Ga on the Zn site in GaZnAgS3 in Cm was studied in HSE06, where its donor level (0/+) above E_v equals 1.90 eV and its donor level (0/+) below E_c equals 0.03 eV. Ge replacing Al next to Mg replacing Al in sapphire (Al2O3) was studied in HSE06 (remark: some electrons of Ge_Al–Mg_Al(-3) may be the host's own; some electrons of Ge_Al–Mg_Al(-4) may be the host's own), where its transition level (4−/3−) above E_v equals 8.09 eV and its transition level (4−/3−) below E_c equals 0.02 eV. O replacing N next to Si replacing Al in AlN was studied in PBE0, where its transition level (0/2+) above E_v equals 4.20 eV and its acceptor level (−/0) above E_v equals 5.96 eV. The Te self-interstitial in ordered Hg0.125Cd0.875Te in F-43m was studied in HSE06, where its double donor level (+/2+) above E_v equals 0.25 eV, its double donor level (+/2+) below E_c equals 1.03 eV, its donor level (0/+) above E_v equals 0.30 eV and its donor level (0/+) below E_c equals 0.97 eV. The Bi vacancy in Bi2O6S in C2/c was studied in HSE06, where its double donor level (+/2+) above E_v equals 0.73 eV, its double donor level (+/2+) below E_c equals 3.31 eV, its transition level (3−/+) above E_v equals 1.12 eV and its transition level (3−/+) below E_c equals 2.91 eV. Within r2SCAN with HSE06 band edges, the Ti vacancy in titanite (TiCaSiO5) in C2/c is found to have a transition level (3+/4+) above E_v of 1.10 eV, a transition level (3+/4+) below E_c of 3.59 eV, a triple donor level (2+/3+) above E_v of 1.45 eV, a triple donor level (2+/3+) below E_c of 3.24 eV, a double donor level (+/2+) above E_v of 1.45 eV and a double donor level (+/2+) below E_c of 3.24 eV. Within HSE06, N replacing O in TaCoSr2O6 in Fm-3m is found to have a donor level (0/+) above E_v of 1.54 eV, a donor level (0/+) below E_c of 2.44 eV, an acceptor level (−/0) above E_v of 1.84 eV and an acceptor level (−/0) below E_c of 2.14 eV. Within r2SCAN with HSE06 band edges, the Sr vacancy in V2SrO6 in C2/m (remark: The perfect crystal gains by a distortion that a defect or a carrier set off in another calculation, so it is probably unstable at 0 K, and these numbers are for the undistorted form) is found to have a transition level (3+/4+) above E_v of 0.50 eV, a transition level (3+/4+) below E_c of 3.50 eV, a triple donor level (2+/3+) above E_v of 1.38 eV, a triple donor level (2+/3+) below E_c of 2.62 eV, a transition level (2−/2+) above E_v of 1.51 eV and a transition level (2−/2+) below E_c of 2.49 eV.